| Compound | Symmetry | Case | Method | Remark | Result |
|---|---|---|---|---|---|
| SrMoN3 | P1, triclinic | point defect O_N, Wyck. 1a, frac. coords. 0.06 0.11 0.42 | r²SCAN with HSE06 band edges | further charges may be stable | unpaired-spin count for q = +1 0.00; unpaired-spin count for q = 0 1 |
| ZnRhF5 | C2/c, monoclinic | point defect Li_Zn | r²SCAN with HSE06 band edges | further charges may be stable | unpaired-spin count for q = 0 1; unpaired-spin count for q = -1 0.00 |
| ZrO2 | Pca21 | Cr on Zr's site | r²SCAN with HSE06 band edges | - | unpaired-spin count for q = +2 0.00; unpaired-spin count for q = +1 1; unpaired-spin count for q = 0 2; unpaired-spin count for q = -1 3; unpaired-spin count for q = -2 4 |
| Al2Ge2O7 | C2/c | N on O's site, site 8f at 0.1 0.08 0.1 | r²SCAN with HSE06 band edges | - | unpaired-spin count for q = +3 0.00; unpaired-spin count for q = +2 1; unpaired-spin count for q = +1 0.00; unpaired-spin count for q = 0 1; unpaired-spin count for q = -1 0.00 |
| Rb2NaAl6F21 | C2, monoclinic | point defect Rb_Na | r²SCAN with HSE06 band edges | By its imaginary polar vibration the perfect crystal would distort at 0 K, and these numbers are for the undistorted form | unpaired-spin count for q = +1 1; unpaired-spin count for q = 0 0.00 |
| Ag2Al2TeS3 | C2, monoclinic | point defect S_Al | r²SCAN with HSE06 band edges | - | unpaired-spin count for q = +2 1; unpaired-spin count for q = +1 0.00; unpaired-spin count for q = 0 1; unpaired-spin count for q = -1 0.00; unpaired-spin count for q = -3 0.00 |
| MgTe2O5 | Pbcn, orthorhombic | point defect C_O, Wyckoff 4c, x = 0, y = 0.44, z = 0.25 | r²SCAN with HSE06 band edges | further charges may be stable | unpaired-spin count for q = +4 0.00; unpaired-spin count for q = +2 0.00; unpaired-spin count for q = -1 1; unpaired-spin count for q = -2 0.00 |
| PbSb2O6-type calcium metaantimonate | - | point defect Ca_i | r²SCAN with HSE06 band edges | further charges may be stable | unpaired-spin count for q = +2 0.00; unpaired-spin count for q = +1 1 |